First-principles data

Ir$_3$V (P6$_3$/mmc) | MACE-MPA-0 (machine-learned potential) | volume of the conventional unit cell (Z = 2): 112.3 Å³
CuV$_2$Ti$_2$ (Fmmm) | MACE-MPA-0 (machine-learned potential) | cell volume V: 289.7 Å³ | number of atoms in the cell: 20
H$_6$O$_2$ICl (R3m) | PET-MAD-S 1.6+D3(BJ) (machine-learned potential) | unit-cell volume (hexagonal axes, Z = 3): 407.2 Å³
ZrK$_2$Te$_3$ (C2/m) | r²SCAN+rVV10 | cell volume (Z = 4): 835.2 Å³ | volume per atom: 34.80 Å³